DFT results

DFT (r2SCAN) run on LaRh3B2 in P6/mmm finished: superconducting transition temperature for μ* = 0.10 = 7.8 K, superconducting transition temperature for μ* = 0.16 = 4.7 K
PBEsol with spin–orbit coupling run on HfZnGaAl in Pmmm finished: superconducting transition temperature for μ* = 0.10 = 0.00 K, superconducting transition temperature for μ* = 0.16 = 0.00 K